Computed values

Formula; Symmetry; System; Method; Remark; Result
BeSe4Zn3(11-20); No. 160; 9.7 Å thick film; DFT-HSE06; -; calculated energy gap 3.10 eV
TaCoIrZn; F-43m; -; DFT-r2SCAN; -; "G-modulus 83.8 GPa; Young modulus 224 GPa; transverse contraction ratio 0.34; crystal density 14.7 g/cm^3; bulk modulus of elasticity 231 GPa; AU 1.4"
C4H4MnN8O2; P21/c; -; r2SCAN+rVV10; -; "electron effective mass at 2° from [101] 1.7 m0; electron effective mass along b 3.3 m0; electron effective mass at 3° from [10−1] 31 m0"
CuZn2; No. 129; -3.6% biaxial strain in (001), no Poisson relaxation; PET-OMat-S (machine-learned potential); without LO-TO splitting; highest-frequency Γ mode without LO–TO splitting 239 cm⁻¹